- kawazulite (Bi₂Te₂Se): optB86b-vdW net moment 0.00 μB per formula unit
- tetragonal BiTiSiO₅ in P4/nmm: r2SCAN+U+rVV10 (remark: the magnetic order is undecided) net moment 1.00 μB per formula unit
- cubic Cs₂PtXe in Fm3̄m: r2SCAN+rVV10 net moment 0.00 μB per formula unit
- hexagonal NbCrNi₂Sn₂ in P6₃/mmc: r2SCAN meta-GGA net moment 3.15 μB per formula unit
- orthorhombic Li₂CoF₄ in Cmmm: r2SCAN+U (remark: the magnetic order is undecided) net moment 3.00 μB per formula unit
- zinc-blende AlP in F-43m: r2SCAN+rVV10 net moment 0.00 μB per formula unit
- Bi(OH)F2 in P21/m: r2SCAN+rVV10 net moment 0.00 μB per formula unit
- monoclinic CrGaNbVO₈ in Cm: B3PW91 (remark: another spin order may be lower) net moment 3.0 μB per formula unit
- cubic Sr₂Ge in Fm3̄m: r2SCAN+rVV10 net moment 0.00 μB per formula unit
- trigonal CoCl₂ in P3̄m1: M08-SO (remark: other calculations of this phase find no net moment) net moment 3.0 μB per formula unit
- Ga2MoO6 in P2/c: r2SCAN meta-GGA net moment 0.00 μB per formula unit
- hexagonal U₂Co₃Si in P6₃/mmc: DFT (PBEsol) net moment 0.27 μB per formula unit
- hexagonal CdMn₃O₄ in P6₃mc: r2SCAN+U net moment 0.00 μB per formula unit
- Sc2GeP in Cmcm: HSE06 hybrid DFT net moment 0.00 μB per formula unit
- KTa4C3N2 in R-3m: r2SCAN meta-GGA net moment 0.00 μB per formula unit
- orthorhombic Zr₃MoV₂Si₃ in Amm2: r2SCAN meta-GGA (remark: another spin order may be lower) net moment 3.93 μB per formula unit